First-principles data

According to r2SCAN+SOC, the silver scandium aluminum selenide AgSc₄AlSe₈ (P4̄2m) has an electron effective mass m* of 3.17 m₀. At the DFT-HSE06 level, the magnesium cadmium tin oxide MgCd₂Sn₂O₅ (Cm) shows an electron effective mass m* of 0.57 m₀. At the DFT-HSE06 level, SrPb₄SeS₄ (Imm2) (remark: doubtful) shows an electron effective mass m* of 0.38 m₀. At the DFT-r2SCAN level, half-Heusler NbCoGe shows an electron effective mass m* of 1.20 m₀. At the DFT-HSE06 level, the cesium palladium mercury chloride Cs₂PdHg₂Cl₈ (C2/m) shows an electron effective mass m* of 2.05 m₀. At the DFT-r2SCAN level, the dysprosium holmium thulium nitride DyHoTm₂N₄ (P2/m) shows an electron effective mass m* of 0.19 m₀. According to LMBJ, AgHgSI (Pmma) has an electron effective mass m* of 0.37 m₀. According to DFT-r2SCAN, the beryllium cadmium selenide BeCdSe₂ (I4̄2d) has an electron effective mass m* of 0.18 m₀. According to r2SCAN+rVV10, C₁₀H₁₀AgN₃O₅ (P1̄) has an electron effective mass m* of 2.30 m₀. At the r2SCAN+rVV10 level, C₉H₁₁NO₅ (P2₁) shows an electron effective mass m* of 10.00 m₀. According to DFT-r2SCAN, the magnesium cadmium zinc telluride Mg₂CdZnTe₄ (C2) has an electron effective mass m* of 0.16 m₀. According to vdW-DF-cx, C₇H₄NiO₂S₇ (C2/c) (under 2 GPa pressure) has an electron effective mass m* of 2.28 m₀. At the r2SCAN+U level, NaCrZr2F11 (C2/m) shows an electron effective mass m* of 35.00 m₀. At the r2SCAN+rVV10 level, RbGeVSe₃ (P2₁/m) shows an electron effective mass m* of 5.10 m₀. At the r2SCAN+rVV10 level, Ca4BiTe2I (I4/mmm) shows an electron effective mass m* of 0.36 m₀. According to PBEsol+D3(BJ), Sr₂La₂Ag₂Se₅S (C2/m) has an electron effective mass m* of 0.41 m₀.